First-principles data

[r2SCAN] Ca2LuRuO6 (P21/c): root-mean-square displacement of ruthenium atoms along a at 298 K = 0.053 Å, √⟨u_b²⟩ of Ru at 298 K = 0.051 Å, Ru c-axis RMS displacement at 298 K = 0.053 Å, root-mean-square displacement of oxygen atoms along a at 298 K = 0.082 Å, √⟨u_b²⟩ of O at 298 K = 0.081 Å, O c-axis RMS displacement at 298 K = 0.084 Å
[r2SCAN] Er3Pt2Ga9 (Immm): single-crystal elastic constant C11 = 180 GPa, single-crystal elastic constant C12 = 62.6 GPa, single-crystal elastic constant C13 = 66.6 GPa, single-crystal elastic constant C22 = 149 GPa, single-crystal elastic constant C23 = 64.7 GPa, single-crystal elastic constant C33 = 209 GPa